Computed values

According to LDA, BaSiCl6 (space group Fm-3m) has a computed smallest direct gap of 2.714 eV. At the r²SCAN+rVV10 level, CsAlP2Se6S (space group C2) shows an energy above hull of 7 meV/atom, a cohesive energy of 3.40 eV/atom and a density of 3.93 g/cm³. According to r²SCAN+rVV10 shifted to the HSE06 gap, Sr4SbAsO (space group I4mm) has a computed onset above band gap of 0.07 eV, an onset of direct absorption at 10 per μm of 2.64 eV, a direct absorption at 589 nm of 4.7 per μm and an efficiency of an ideal solar cell 0.5 μm thick by direct absorption of 25.2 %. At the r²SCAN+rVV10 with HSE06 band edges level, Pnma TlAgTe(001) on F-43m BAs(110) shows a valence offset (film less substrate) of -0.05 eV and a conduction offset (film less substrate) of -0.93 eV.